First-principles data

Crystal & Space group & System & Theory & Remark & Energy of defect formation with the Fermi level at the gap centre [eV] \\
\hline
calcium titanium oxide (Ca2TiO4) & Pnma & Ca_Ti center, in the growth that favours it most & r²SCAN with HSE06 band edges & further charges may be stable & 2.59 \\
C20H14N2O8 & P-1 & F on O's site, site 2i at 0.01 0.84 0.11, in equilibrium with the phases into which the crystal would decompose & r²SCAN+rVV10 with HSE06 band edges & further charges may be stable & 1.11 \\
SrSeO3 & P21/m & Cl on O's site, site 2e at 0.83 0.25 0.89, in the growth that favours it most & r²SCAN with HSE06 band edges & - & 2.02 \\
MgSiP2 & Pna21 & H_i center, in the growth that favours it most & r²SCAN with HSE06 band edges & - & 1.48 \\
Cs3B6H12Se4Br & P63mc & v_Se center, site 2b at 1/3 2/3 0.28, in equilibrium with the phases into which the crystal would decompose & r²SCAN with HSE06 band edges & further charges may be stable & 1.68 \\
sulvanite-type Cu3VTe4 & P-43m & Va_V center, in the growth that favours it most & r²SCAN+rVV10 with HSE06 band edges & further charges may be stable & 1.57 \\
MgNH & P6/m & H_i center, in equilibrium with the phases into which the crystal would decompose & r²SCAN with HSE06 band edges & - & 0.19 \\
AgIn2AsS2 & I-4m2 & v_As center, in the growth that favours it most & r²SCAN+rVV10 with HSE06 band edges & further charges may be stable & 2.13 \\
Sr3SiO & Pnma & La on Sr's site, site 4c at 0.01 0.25 0.06, in the growth that favours it most & r²SCAN+rVV10 with HSE06 band edges & - & 0.01 \\
CuInHfS4 & Imma & Cu on In's site, in the growth that favours it most & r²SCAN with HSE06 band edges & - & 0.75 \\
MgZnTeSe & R3m & N_Te center, in the growth that favours it most & r²SCAN+rVV10 with HSE06 band edges & - & 1.67 \\
stannite CuZn2GaSe4 & I-42m & Fe on Zn's site, in the growth that favours it most & r²SCAN with HSE06 band edges & further charges may be stable & 0.23 \\
cubic HfV2O7 & Pa-3 & F_O center, site 24d at 0.06 0.7 0.41, in the growth that favours it most & r²SCAN with HSE06 band edges & further charges may be stable & -0.29 \\
MgSnN2 & I-42d & interstitial H, in the growth that favours it most & r²SCAN with HSE06 band edges & - & 0.35 \\
ZnGa2SiAs4 & I-42m & Ga_Zn center, in the growth that favours it most & r²SCAN with HSE06 band edges & - & 0.43 \\
silver zinc indium selenide (AgZnInSe3) & Cm & v_Se center, site 2a at 0.5 0 0.27, in the growth that favours it most & r²SCAN+rVV10 with HSE06 band edges & further charges may be stable & 1.52 \\